Calculated properties

1. Ba₂Rh₃IrSn₄ (P4̄m2), neutral iridium self-interstitial (Irᵢ), 30-atom supercell, elemental reference states: PBEsol formation energy 1.8 eV
2. Cu5Si (P-62m), neutral Cu vacancy (next to 9 Cu and 3 Si), 36-atom cell, Si-rich: PET-MAD-S 1.6 (machine-learned potential) formation energy 0.8 eV
3. Bi2Se2S (R-3m), neutral Bi vacancy, Bi-rich: r²SCAN+rVV10 (remark: ends as Se on Bi's site beside a vacancy of Se) formation energy 2.9 eV
4. monoclinic Gd₂MoO₆, neutral molybdenum monovacancy (V_{Mo}), Mo-rich chemical potentials: r²SCAN formation energy 12.8 eV
5. LiMg₂Tl (Fm3̄m), neutral thallium monovacancy (V_{Tl}), Tl-rich chemical potentials: r²SCAN formation energy 1.3 eV
6. SrYAl₄ (F4̄3m), neutral strontium self-interstitial (Srᵢ), 24-atom supercell, elemental reference states: HSE06 (remark: doubtful: it includes the strain energy of another functional's geometry) formation energy 5.7 eV
7. Bi2CuO4 (P4/ncc), neutral O vacancy, O-rich: PBEsol formation energy 2.6 eV
8. Ba₄SrGaAl₅ (P6̄m2), neutral aluminum monovacancy (V_{Al}) (3-fold site), 33-atom supercell, elemental reference states: PET-OMat-S (machine-learned potential) formation energy 1.2 eV
9. Hf₃TaSe₈ (P3̄m1), neutral oxygen interstitial defect (Oᵢ), 36-atom supercell, elemental reference states: HSE06+D3(BJ) (remark: doubtful: it includes the strain energy of another functional's geometry) formation energy -1.5 eV
10. Ga₄NP₂As (Pmm2), neutral arsenic monovacancy (V_{As}), 32-atom supercell, elemental reference states: r²SCAN+SOC formation energy 2.5 eV
11. Pb₆S₂SeTe₃ (C2), neutral oxygen interstitial defect (Oᵢ), 36-atom supercell, elemental reference states: MACE-MPA-0 (machine-learned potential) formation energy -0.9 eV
12. Ba3Co10O17 (R-3m), neutral O vacancy, site 9e at 0.5 0 0, O-rich: r²SCAN+U formation energy 1.0 eV
13. Ca₂Pt₇CuP₃ (I4̄m2), neutral platinum monovacancy (V_{Pt}) (site 3 of 4), 26-atom supercell, elemental reference states: PET-OMAD-S (machine-learned potential) formation energy 1.4 eV
14. In₇GaP₅As₃ (P3m1), neutral indium monovacancy (V_{In}) (site 2 of 7), 48-atom supercell, elemental reference states: r²SCAN (remark: doubtful) formation energy 3.8 eV
15. ScPd6Sn2 (P-62m), neutral Sc-on-Pd antisite (13-fold site), 27-atom cell, from the pure elements: LDA (remark: doubtful: it includes the strain energy of another functional's geometry) formation energy -0.8 eV
16. La6BO6N3 (Cmcm), neutral La vacancy, site 4c at 0 0.05 0.25, La-rich: r²SCAN formation energy 8.8 eV
17. RbSbS₂ (P1̄), neutral rubidium monovacancy (V_{Rb}) (site 1 of 2), 32-atom supercell, elemental reference states: HSE06 (remark: doubtful: it includes the strain energy of another functional's geometry) formation energy 3.5 eV
18. Hf₃S₂SeTe₃, neutral sulfur monovacancy (V_{S}) in a sheet, 36-atom supercell, elemental reference states: PBEsol formation energy 4.1 eV
19. LiFe₃Rh₄ (Im3̄m), neutral iron monovacancy (V_{Fe}), Fe-rich chemical potentials: r²SCAN formation energy 2.9 eV
20. La₂Ni₄AlP₃ (P4̄m2), neutral lanthanum monovacancy (V_{La}), 30-atom supercell, elemental reference states: PET-OMAD-S (machine-learned potential) formation energy 4.1 eV
21. Li₃MgMnN₃ (R3̄), neutral nitrogen monovacancy (V_{N}), N-rich chemical potentials: r²SCAN formation energy 2.9 eV
22. LaTi2Ir2 (I4/mmm), neutral Ir vacancy, 25-atom cell, from the pure elements: r²SCAN formation energy 4.1 eV
23. MgCdZn₄O₆ (P3), neutral antisite magnesium on the zinc sublattice (Mg_{Zn}) (site 1 of 2), 36-atom supercell, elemental reference states: PBEsol formation energy -2.4 eV
24. 1T-PtS₂ (P3̄m1), neutral sulfur monovacancy (V_{S}), S-rich chemical potentials: r²SCAN+rVV10 formation energy 2.1 eV
25. InAl5P4Sb2 (P3m1), neutral Al vacancy (site 1 of 5), 48-atom cell, from the pure elements: PET-OMAD-S (machine-learned potential) formation energy 3.5 eV
26. Cd5S4Se (R-3m), neutral S vacancy (site 1 of 2), 30-atom cell, from the pure elements: PET-MAD-S 1.6 (machine-learned potential) formation energy 2.5 eV
27. YPd₆Ga₄ (P6̄m2), neutral antisite yttrium on the palladium sublattice (Y_{Pd}) (4-fold site), 33-atom supercell, elemental reference states: PET-MAD-S 1.6 (machine-learned potential) formation energy 1.7 eV
28. Mg2NiPt9 (P4/mmm), neutral Mg vacancy, Mg-rich: r²SCAN formation energy 3.1 eV
29. Ba₅Mg₄In₄ (P1̄), neutral barium monovacancy (V_{Ba}) (4-fold site), 26-atom supercell, elemental reference states: r²SCAN formation energy 1.0 eV
30. Zn₂Ge₃O₈ (P4₃32), neutral oxygen monovacancy (V_{O}), 24e (0.1, 0.14, 0.4), O-rich environment: r²SCAN formation energy 4.3 eV
31. Rh₃Bi₂S₂ (R3̄m), neutral rhodium monovacancy (V_{Rh}), 28-atom supercell, elemental reference states: r²SCAN-L (remark: doubtful: it includes the strain energy of another functional's geometry) formation energy 0.1 eV
32. Ge₁₅C (P1), neutral fluorine interstitial defect (Fᵢ), 32-atom host supercell, C-rich regime: r²SCAN formation energy -1.6 eV